When Mo<sub>3</sub>WS<sub>8</sub> [P-6m2, #187] (T = 300 K) is calculated with r2SCAN+rVV10, the median velocity of phonons carrying heat along the worst-conducting direction is 1.6 km s⁻¹ and the median lifetime of heat-carrying phonons along the direction of lowest thermal conductivity is 100 ps. We ran r2SCAN+rVV10 on AlBiSe [P2<sub>1</sub>/m, #11] (T = 600 K) and found that its median velocity of phonons carrying heat along the worst-conducting direction is 0.68 km s⁻¹ and its median lifetime of heat-carrying phonons along the direction of lowest thermal conductivity is 19 ps.